Calculated properties

F₆FeLiMn (space group P321); r2SCAN+U; percent change of axes for 1 percent of volume (a): 0.29; percent change of axes for 1 percent of volume (c): 0.41
S₂Sr₃Te (space group Immm); r2SCAN+rVV10; electron mass (along b): 0.33 m_e; electron mass (along a): 0.46 m_e; electron mass (along c): 0.50 m_e
BeSnP2 (space group I-42d), P on Sn's site; r2SCAN with HSE06 band edges; unpaired electrons (charge +1): 0.00; unpaired electrons (charge 0): 1
Na3MnSb2Se6 (space group C2/m); r2SCAN; net moment: 0.36 μB per atom
La2Au3AgAl4 (space group C222), Pb substituting for Al (site 2 of 3), 1 in 12; optB86b-vdW; density of states within about 0.4 eV of the Fermi level: 0.536 states/eV per atom
Co₂Mg₂Sc₇ (space group Imm2); r2SCAN; field gradient Vzz (Co): -4.50 ×10²¹ V/m²; field gradient's asymmetry (Co): 0.80; quadrupole coupling size (Co): 45.7 MHz; highest NQR line (Co): 9.11 MHz
Cu2Al2Te3S (space group C2), interstitial H; HSE06; transition level above valence band (+1/-1): 0.49 eV; transition level below conduction band (+1/-1): 1.57 eV
S₄SnSr₂ (space group Ama2), La_Sr, position 4a, x/a = 0, y/b = 0, z/c = 0; r2SCAN+rVV10 with HSE06 band edges (remark: further charges may be stable); unpaired electrons (charge +1): 0.00; unpaired electrons (charge 0): 1
Fe₄MnTa₅ (space group P4/mmm); r2SCAN + spin-orbit coupling; orbital moments (spins along a, Mn): -0.008 μB
AsNiSc (space group F4̄3m), temperature: 300, bands: hse06, carriers: holes, doping: 19; r2SCAN's bands fitted to HSE06's (with spin-orbit coupling); band gap of the bands used, in HSE06 with spin-orbit coupling: 0.68 eV
YTiHfIr2 (space group I-4m2), on the lattice of YTiNbIr2; PBEsol; resistivity times mean free path, ρλ (along c): 15.85 10⁻¹⁶ Ω m²
AgAl₄Ca₂Ga₃ (space group P4̄m2); r2SCAN; bulk modulus: 67 GPa